Simulation summary

formula & space group & case & theory & remark & result & measured \\
\hline
rhombohedral Na$_{4}$Cr$_{3}$VO$_{8}$ & R$\bar{3}$m, No. 166 & - & r2SCAN+U & - & formation energy -2.3 eV per atom & - \\
tetragonal Ba$_{5}$BiAs$_{2}$ & I4/mcm, No. 140 & - & r2SCAN+rVV10 & - & formation energy -1.3 eV per atom & - \\
pyromorphite (Pb$_{5}$(PO$_{4}$)$_{3}$Cl) & - & - & r2SCAN shifted to the HSE06 gap & - & long-wavelength refractive index 2.00; high-frequency dielectric constant 4.01; 589 nm refractive index 2.05; zero-frequency electronic birefringence Δn(0) 0.002; optical birefringence at 589 nm 0.002; constringence 32 & refractive index = 2.06 (pyromorphite, at 589 nm), size of the birefringence = 0.011 (pyromorphite, at 589 nm) \\
tetragonal NbIr$_{8}$ & I4/mmm, No. 139 & - & r2SCAN & - & 400–700 nm absorption cross section per volume of a sphere in water in the small-particle limit 7.4 μm²/μm³; 700–1350 nm absorption cross section per volume of a sphere in water in the small-particle limit 2.8 μm²/μm³ & - \\
tetragonal RaCe$_{2}$CoS$_{5}$ & I4/mcm, No. 140 & - & HSE06 & - & calculated energy band gap 2.4 eV & - \\
amorphous Ca2Nb2O7 on 4H-SiC & - & - & r2SCAN with hybrid band edges & a learned potential made the glass & hole tunneling barrier 3.163 eV & - \\
tetragonal CeRuIn$_{5}$ & P4/mmm, No. 123 & - & r2SCAN & - & plasma frequency ω$_{p}$ 3.24 eV; √⟨v_F²⟩ 4.65 ×10⁵ m/s; ρ$_{0λ}$ product 23.1 ×10⁻¹⁶ Ω m²; minimum plasma frequency 3.04 eV; max. plasma freq. 3.34 eV; ρ$_{0λ}$ along the best axis 21.6 ×10⁻¹⁶ Ω m² & - \\
Hf2TiN3 & I4/mmm & - & HISS & - & calculated energy band gap 0.0 eV & - \\
cubic ZnS$_{2}$ & Pa$\bar{3}$, No. 205 & - & B3LYP & - & calculated energy band gap 2.8 eV & band gap = 2.7 eV \\
orthorhombic Cs$_{3}$KBr$_{4}$ & Cmmm, No. 65 & - & r2SCAN+rVV10 & - & average atomic basin volume of cesium from Bader analysis 40.4 Å³; average atomic basin volume of potassium from Bader analysis 24.1 Å³; average atomic basin volume of bromine from Bader analysis 48.9 Å³ & - \\
monoclinic Ba$_{3}$V$_{4}$(PO$_{4}$)$_{6}$ & P2$_{1}$, No. 4 & - & r2SCAN+U & - & valence-band effective DOS at room temperature 6.8e+20 per cm³; VB1–VB2 splitting in the spin channel of the VBM 0.00 eV; splitting between the highest spin-up and highest spin-down valence states 1.75 eV & - \\
monoclinic La$_{2}$Nb$_{3}$Si$_{4}$ & P2$_{1}$/c, No. 14 & - & r2SCAN & - & maximum ρλ over the transport axes 42.2 ×10⁻¹⁶ Ω m² & - \\
orthorhombic SrCaSi & Pnma, No. 62 & P$_{\mathrm{Si}}$ & r2SCAN with HSE06 band edges & further charges may be stable & (+/0) CTL above the VBM 0.85 eV; (+/0) CTL below the CBM 0.01 eV & - \\
Li4SrCu3F12 & Im-3 & - & r2SCAN+U & - & EFG asymmetry parameter η at the Cu site 0.13; Cu quadrupolar coupling constant C$_{Q}$ (absolute value) 86.1 MHz; highest Cu NQR frequency 43.2 MHz; electric field gradient V$_{zz}$ at F 7.40 ×10²¹ V/m²; EFG asymmetry parameter η at the F site 0.16 & - \\
orthorhombic Y$_{3}$Cu$_{2}$In$_{9}$ & Immm, No. 71 & - & r2SCAN & - & mean atomic volume 23 Å³/atom & - \\
cubic HfOs & Pm$\bar{3}$m, No. 221 & - & r2SCAN & - & average partial charge on hafnium by Bader partitioning 1.71 e; average partial charge on osmium by Bader partitioning -1.71 e & - \\
triclinic LuMoO$_{4}$Br & P$\bar{1}$, No. 2 & - & r2SCAN & - & shear elastic modulus 28.5 GPa; Young's modulus E 74.2 GPa; Poisson's ratio 0.30; mass density 5.72 g/cc; bulk modulus of elasticity 61.8 GPa; A$_{U}$ 1.1 & - \\
rhombohedral Cr$_{3}$NbS$_{8}$ & R$\bar{3}$m, No. 166 & - & r2SCAN & metallic, and in good metals electrons carry most of the heat & ratio of bulk modulus to shear modulus 2.04; v$_{l}$ 4.77 km s⁻¹; sound velocity v$_{T}$ (shear mode) 2.60 km s⁻¹; v$_{m}$ 2.90 km s⁻¹; θ$_{D}$ 324 K; minimum lattice thermal conductivity 0.78 W m⁻¹ K⁻¹ & - \\
orthorhombic Sc$_{5}$Bi$_{2}$As$_{2}$ & Cmce, No. 64 & - & r2SCAN & - & magnetisation μ$_{0M}$ 0.15 T; spin polarization of the density of states at the Fermi level 27 % & - \\
rhombohedral Ca$_{4}$ScHf$_{3}$As$_{8}$ & R$\bar{3}$m, No. 166 & - & r2SCAN & - & maximum ρλ over the transport axes 79.7 ×10⁻¹⁶ Ω m² & - \\
Mg2Pd2Si & C2/c & - & r2SCAN & - & shear elastic modulus 29.0 GPa; Young's modulus E 78.5 GPa; Poisson's ratio 0.35; mass density 5.74 g/cc; bulk modulus of elasticity 86.5 GPa; A$_{U}$ 1.9 & - \\
orthorhombic Mg$_{3}$Cu & Pnma, No. 62 & - & r2SCAN & - & lightness in the CIE L*a*b* color space 93; redness (a*) 0.00; colour coordinate b* 0.00; C* (CIELAB color) 0.00 & - \\
orthorhombic TaVIr$_{2}$O$_{8}$ & Immm, No. 71 & biaxial ε$_{∥}$ = -1%, (001) plane & HISS & - & calculated energy band gap 0.0 eV & - \\
tetragonal Ca$_{3}$Cu$_{2}$O$_{4}$Br$_{2}$ & I4/mmm, No. 139 & - & r2SCAN+rVV10 & - & formation energy -2.2 eV per atom & - \\